DFT-r2SCAN gives K2SrTa2O7 in I4/mmm (-1% uniaxial strain along [110]) a conduction-band effective mass of 0.46 m_e.
r²SCAN+U gives monoclinic LiV2(PO4)3 a conduction-band effective mass of 13.00 m_e.
r²SCAN+rVV10 gives monoclinic Cu2PuBr8 in C2/m a conduction-band effective mass of 7.90 m_e.
TASK gives CuAu-ordered AgInSe2 a conduction-band effective mass of 0.11 m_e.